Simulation summary

* triclinic NH4B6PO10(OH)4·H2O (P-1): r²SCAN+rVV10 pressure derivative of the band gap 140 meV/GPa, calculated V(dE_g/dV) -2.76 eV, calculated direct-gap volume deformation potential aV -2.76 eV, bulk modulus 19.8 GPa
* tetragonal CaCuAuSi2 (I-4m2): DFT-r2SCAN magnitude of CQ(Cu) 2.62 MHz, frequency of the uppermost Cu NQR line 1.31 MHz, principal EFG component Vzz at the Si site 0.53 ×10²¹ V/m²
* film of hexagonal CaTa4O11(10-12) on orthorhombic ScAlN2(010) [wurtzite (10-10)]: r²SCAN+rVV10 shortest interatomic distance across the interface 1.96 Å, interface dipole Δ 1.96 eV
* MgIn2Te4 (I-4): r²SCAN shifted to the HSE06 gap + SOC refractive index at 589 nm (E ⊥ c) 3.31, index of refraction along c at a wavelength of 589 nm 3.28
* monoclinic CuAlSeS (Cc), at 300 K: DFT-r2SCAN phonon frequency below which 50% of the heat is carried for a grain size of 100 nm 47 1/cm, phonon frequency below which 90% of the heat is carried for a grain size of 100 nm 138 1/cm
* beta-Ga2O3 (C2/m), Be-Ge pair (Be_{Ga}–Ge_{Ga}): PBE0 trap level Et − Ev (+/0) 1.24 eV
* hexagonal BaCuGe (P6_3/mmc): DFT-HSE06 calculated bandgap energy 0.00 eV
* triclinic AgPbAsO4 (P-1): DFT-PBEsol hole effective mass (harmonic mean over directions) 2.105 m_e, GH 18.98 GPa, Young's modulus E in the Hill approximation 49.25 GPa, Poisson's ratio νH in the Hill approximation 0.298, polycrystalline P-wave velocity 3.057 km/s